α-aluminum fluoride in R-3c, no. 167
functional: SevenNet-l3i5 (machine-learned potential)
unit cell volume (hexagonal axes): 277.1 Å³
number of atoms in the cell: 24

Sr2ZnNBi in P2_1/m, no. 11
functional: PET-MAD-S 1.6+D3(BJ) (machine-learned potential)
unit cell volume (Z = 2): 252.4 Å³

FeNbO4 (iron(III) niobate) in F222, no. 22
functional: PBEsol
unit cell volume: 290.8 Å³
number of formula units Z: 4

Ga4PAs2Sb in Amm2
functional: PBE
unit cell volume: 392.4 Å³
number of formula units Z: 2

InGaAl3Sb5 in R3m
functional: r2SCAN
unit cell volume (hexagonal axes): 913.3 Å³
number of atoms in the cell: 30

AlBSb2 in R3m, no. 160
functional: MACE-MPA-0 (machine-learned potential)
unit cell volume (hexagonal axes): 286.5 Å³
number of atoms in the cell: 12

Ti3TaS2Te5Se in Pm
functional: rVV10
unit cell volume: 309.7 Å³
number of formula units Z: 1
volume per atom: 25.81 Å³

In3AlP3Sb in R3m, no. 160
functional: PBEsol
unit cell volume (hexagonal axes): 628.8 Å³
number of formula units Z: 3

NaSrAs in F-43m
functional: optB88-vdW
unit cell volume (12 atoms): 373.8 Å³

CsHg2InSe4 in I222, no. 23
functional: PBEsol
unit cell volume: 526.7 Å³
number of atoms in the cell: 16

Na2SiH6 in P-3m1, no. 164
functional: r2SCAN
unit cell volume (Z = 1): 84.60 Å³
volume per atom: 9.400 Å³

Mn4FeNi3 in Fmm2, no. 42
functional: r2SCAN
remark: doubtful: the cell isn't fully relaxed
unit cell volume (Z = 4): 390.5 Å³

Cs2MgSnCl6 in Fm-3m
functional: PBEsol
unit cell volume: 1169 Å³
number of formula units Z: 4

La3CuO6 in P2/m, no. 10
functional: PBEsol
unit cell volume (Z = 1): 144.8 Å³

moncheite (platinum ditelluride)
functional: MACE-MPA-0 (machine-learned potential)
unit cell volume: 78.31 Å³
number of formula units Z: 1

V3S2 in R32, no. 155
functional: TPSS
unit cell volume (hexagonal axes, Z = 3): 213.5 Å³

PbSnAs2 in R3m, no. 160
functional: rev-vdW-DF2
unit cell volume (hexagonal axes, 12 atoms): 408.9 Å³

RuNb2O6 in R3, no. 146
functional: r2SCAN
unit cell volume (hexagonal axes): 315.1 Å³
number of atoms in the cell: 27

Sr2AlNbO6 (strontium aluminum niobate) in P4/mmm, no. 123
functional: PBE
unit cell volume: 123.3 Å³
number of atoms in the cell: 10

PtZn6Ge in Fm-3m
functional: PBEsol
unit cell volume: 457.3 Å³
number of atoms in the cell: 32

Na2PbF6 in P-31m
functional: r2SCAN
unit cell volume: 127.9 Å³
number of formula units Z: 1
volume per atom: 14.21 Å³

Cd3Mn3S2Se4 in P-3m1, no. 164
functional: PET-OMat-S (machine-learned potential)
remark: not the ground state
unit cell volume: 252.2 Å³
number of atoms in the cell: 12

NdBiI6 in C2
functional: r²SCAN+rVV10
unit cell volume (Z = 2): 708.3 Å³

ilmenite-type lithium metaarsenate
functional: PBE
unit cell volume (hexagonal axes, Z = 6): 299.7 Å³

Rb2Se2O5 in P1
functional: r2SCAN
unit cell volume (Z = 1): 191.4 Å³

MgHg2ZnTe4 in Pmm2, no. 25
functional: PET-MAD-S 1.6 (machine-learned potential)
unit cell volume: 265.5 Å³
number of formula units Z: 1

Sr3Si2As4 in C2/c, no. 15
functional: r2SCAN
unit cell volume: 976.3 Å³
number of formula units Z: 4

orthorhombic perovskite calcium zirconate
functional: r²SCANh
unit cell volume (20 atoms): 256.6 Å³

TiCo2Ge in Pm-3m, no. 221
functional: PET-OMat-S (machine-learned potential)
unit cell volume: 203.5 Å³
number of formula units Z: 4

ZrSiGe2O8 in P-1, no. 2
functional: rigid-ion Morse (force field)
unit cell volume: 119.1 Å³
number of formula units Z: 1

Y2LiSi2 in P4/mbm, no. 127
functional: PBEsol
unit cell volume: 207.8 Å³
number of atoms in the cell: 10

C24H12B2N4S4 in P-1, no. 2
functional: r²SCAN+D4
unit cell volume: 565.4 Å³
number of atoms in the cell: 46